CaCuScSe₃ (#11), conduction electrons / r²SCAN+SOC (remark: The undoped crystal's own electrons and holes change the coefficient by 10 μV/K or more up to 10¹⁸ per cm³ at 600 K and up to 10¹⁹ at 900 K, and the second set's often at heavier doping and lower temperature too. Those values hang on the gap, and on giving electrons and holes the same relaxation time. r2SCAN usually makes a gap too narrow. HSE06 gives these bands a gap of 1.21 eV) / peak τ-scaled power factor σS²/τ at 300 K: 6.3 ×10¹⁰ W/(m K² s) / peak τ-scaled power factor σS²/τ at 600 K: 13 ×10¹⁰ W/(m K² s) / peak τ-scaled power factor σS²/τ at 900 K: 18 ×10¹⁰ W/(m K² s)
ZnMg₂S₃ (#156) / HLE17 / theoretical direct band gap: 3.708 eV
LaPt9In2 (R-3m) / r2SCAN / abs(CQ) for In: 42.1 MHz / max. NQR freq. (In): 7.01 MHz
PdS₂O₆F₂ (palladium(II) fluorosulfate) (#147) / r²SCAN+rVV10 / valence-band effective DOS at 300 K: 4.1e+20 per cm³ / energy offset ΔE to the next same-spin valence band: 0.24 eV / energy separation between the spin-up and spin-down valence-band maxima: 0.64 eV
Sr₃Fe₂OsO₉ (#164) / r²SCAN+U / net magnetization: 0.00 μB/atom
C4H5N3Se (P-1) / rVV10 / average volume per atom: 10.9 Å³ per atom
Cr₃Zn₃O₈ (#166) / PBEsol / net magnetization: 0.57 μB/atom
Cu₃InO₆ (#65) / r2SCAN / electron DOS effective mass: 7.7 m₀ / Nc at 300 K: 5.3e+20 per cm³ / energy of the next same-spin conduction band above the lowest conduction band: 0.00 eV / hole effective mass: 2.1 m₀ / valence-band density-of-states effective mass: 4.9 m₀ / valence-band effective DOS at 300 K: 2.7e+20 per cm³
bixbyite indium oxide (#206), Co-for-In substitution, 8a (0, 0, 0) / HSE06 (remark: further charges may be stable) / ZPL energy for electron capture by the +1 charge state: 1.56 eV / lattice reorganization energy λ (e⁻ capture, initial q = +1): 0.58 eV / average phonon energy for electron capture in charge state +1: 66 meV / lower bound on the Huang–Rhys factor S for electron capture in charge state +1: 8.7 / classical CC-diagram barrier to nonradiative electron trapping by a defect of charge +1: 0.42 eV / emission peak energy for radiative electron capture in charge state +1: 0.98 eV
thortveitite-type scandium disilicate, Ir-for-Sc substitution, 1-in-6 replacement / DD-r²SCANH / theoretical maximum bandgap in the neighbourhood of the Fermi energy: 5.718 eV / theoretical gap between the highest occupied and lowest unoccupied levels: 5.718 eV
Bi2IrSe4Cl (C2/m) / r²SCAN+rVV10 / CBM effective mass: 0.30 m₀
Ca₃SiO (#74), O vacancy / HSE06 (remark: further charges may be stable) / charge-state transition level (1+/0) referenced to the VBM: 0.05 eV / charge-state transition level (1+/0) under the CBM: 0.54 eV
Er₂OsAl₃ (#194) / r2SCAN / rigidity modulus: 74 GPa / tensile modulus: 183 GPa
Tl₃Pu₂HfSe₆ (#12) / r²SCAN+rVV10 / principal component of the electric field gradient at the hafnium site: 4.58 ×10²¹ V/m² / asymmetry parameter of the electric field gradient at Hf: 0.82 / abs(CQ) for Hf: 373 MHz / max. NQR freq. (Hf): 74.2 MHz
CaZrPt₂As₂ (#194) / r2SCAN / Im ε_inter at ħω = 0.5 eV: 25 / Im ε_inter at ħω = 0.75 eV: 30 / Im ε_inter at ħω = 1 eV: 20 / Im ε_inter at ħω = 1.25 eV: 12 / Im ε_inter at ħω = 1.5 eV: 8.7 / Im ε_inter at ħω = 2 eV: 9.8
TiPt4Se8Te2 (P3m1), neutral Cu interstitial, 45-atom cell, from the pure elements / PBEsol (remark: doubtful: it includes the strain energy of another functional's geometry) / formation energy E_f: 0.47 eV